Simulation summary

According to r²SCAN, LaSc2Mg9 (R-3m) has a principal EFG component Vzz at the La site of -4.11 ×10²¹ V/m², a (Vxx − Vyy)/Vzz at the La site of 0.00, an absolute value of eQV_zz/h at the lanthanum nucleus of 20.5 MHz, a La NQR frequency ν_NQR (highest line) of 4.38 MHz, a principal EFG component Vzz at the Sc site of 0.49 ×10²¹ V/m² and a (Vxx − Vyy)/Vzz at the Sc site of 0.00. According to RPA@r²SCAN, HfTiFe3P2 (R3m) has a formation energy from the elements of -0.57 eV/atom. At the r²SCAN+rVV10 level, LaEuI4 (C2/c, No. 15) shows a theoretical density of 5.79 g/cc. According to r²SCAN shifted to the HSE06 gap, TlSiF5 (Imm2, No. 44) has a refractive index for 589 nm light polarised parallel to the a-axis of 1.49, a nb(589 nm) of 1.48 and a refractive index for 589 nm light polarised parallel to the c-axis of 1.49. Measurements on PbO (P4/nmm) find a cohesive energy of 3.4214 eV per atom (red, 0 K), a density of 9.3 g/cm³ (litharge (tetragonal)) and a formation enthalpy of -218.99 kJ/mol, or -1.1348 eV/atom (α, red, tetragonal, 298.15 K). At the r²SCAN+rVV10 level, α-lead(II) oxide shows an energy above the convex hull of 0.0 meV per atom, an E_coh of 4.25 eV/atom, a theoretical density of 9.34 g/cc and an E_form (SOC) of -1.156 eV/atom. In experiments on Cs3BAs2 (monoclinic), the density is 3.929 g/cm³ (single crystal, X-ray density). At the r²SCAN+rVV10 level, Cs3BAs2 (C2/c, No. 15) shows an energy above the convex hull of 0.0 meV per atom, an E_coh of 3.01 eV/atom and a theoretical density of 4.04 g/cc. At the r²SCAN level, Sc2Mg3Zn2 (Cmmm, No. 65) shows a mean Bader basin volume V_Bader of Sc of 14.2 Å^3, a mean Bader basin volume V_Bader of Mg of 21.3 Å^3 and a mean Bader basin volume V_Bader of Zn of 25.9 Å^3. At the PBEsol level, HfTaCoNi (Amm2, No. 38) shows a cell volume per atom of 14.7 Å³ per atom.